Simulation summary

PET-MAD-S 1.6 (machine-learned potential) run on BaPdHgIn (R3m) finished: unit cell volume (hexagonal axes, 12 atoms) = 346.3 Å³, volume per atom = 28.86 Å³
DFT-r2SCAN run on SrScAs (P4/nmm) finished: unit cell volume = 178.6 Å³, number of atoms in the cell = 6
DFT-r2SCAN run on Ba2Mg3F10 (C2/m) finished: unit cell volume = 791.4 Å³, number of atoms in the cell = 60, volume per atom = 13.19 Å³
DFT-r2SCAN run on 2H-CuAlO2 finished: unit cell volume (Z = 2) = 79.20 Å³
DFT-PBEsol run on LiGe (Immm) finished: unit cell volume (8 atoms) = 152.9 Å³
DFT-PBE run on In2AlSbAs2 (Imm2) finished: unit cell volume = 355.5 Å³, number of formula units Z = 2
DFT-r2SCAN run on TiFeSb (P6_3mc) (remark: doubtful) finished: unit cell volume (6 atoms) = 104.0 Å³, volume per atom = 17.34 Å³
DFT-PBEsol run on NaCl-type MgSe finished: unit cell volume = 168.3 Å³, number of atoms in the cell = 8